{"formula": "gallium(III) sulfide", "sg": "Cm", "case": "evaluated at temperature T = 300 K", "xc": "r2SCAN+rVV10", "median speed of heat-carrying phonons along the highest-κ direction [km s⁻¹]": 2.1, "median τ of heat-carrying phonons along the κ_max direction [ps]": 18}
{"formula": "Li2Na4PSb", "sg": "Amm2", "xc": "r²SCAN", "ρ [g/cm³]": 2.242, "mean nearest-neighbour distance [Å]": 2.725, "length of lattice vector a [Å]": 5.484, "unit cell dimension b [Å]": 8.934, "cell parameter along the c axis [Å]": 7.816, "average of the 4 shortest interatomic distances from the Li site [Å]": 2.619}
{"formula": "Mg4PdIn", "sg": "I4/mcm", "xc": "r²SCAN", "average Bader charge of Mg [e]": 1.27, "average Bader charge of Pd [e]": -3.21, "average Bader charge of In [e]": -1.87}
{"formula": "cubic MnO4V2", "measured": "saturation moment per atom = 0.293 μB (spinel, 4 K)", "xc": "BLYP", "total magnetic moment per atom [Bohr magnetons per atom]": 0.14}
{"formula": "BaMg2Zn4", "sg": "I4/mmm", "xc": "r²SCAN", "width of the photon-energy interval showing hyperbolic behaviour [eV]": 0.00, "CIELAB chroma": 0.0, "CIE L*": 88, "a*": 0.00, "b* value": 0.0, "lowest principal plasma energy [eV]": 4.10}
{"formula": "Ca3Al2Ge2", "sg": "Immm", "xc": "r2SCAN + spin-orbit coupling", "remark": "The undoped crystal's own electrons and holes change the coefficient by 10 μV/K or more up to 10²¹ per cm³ at 300 K, up to 10²¹ at 600 K and up to 10²¹ at 900 K, and the second set's often at heavier doping and lower temperature too. Those values, of which some even have their sign reversed, hang on the overlap, and on giving electrons and holes the same relaxation time. r2SCAN can close a real gap. HSE06 gives these bands no gap", "σ/τ at zero doping and T = 300 K [×10¹⁸ per Ω m s]": 140, "σ/τ at zero doping and T = 600 K [×10¹⁸ per Ω m s]": 140, "σ/τ at zero doping and T = 900 K [×10¹⁸ per Ω m s]": 140}
{"formula": "Cu2ErO2PuS2", "sg": "P4mm", "xc": "r²SCAN", "site-projected moment m(Pu), neglecting 4f moments [Bohr magnetons]": 4.29}
{"formula": "AgCa4Pt", "sg": "P4/mmm", "xc": "r²SCAN", "density of states at the Fermi level with spin-orbit coupling [per eV per atom]": 0.44}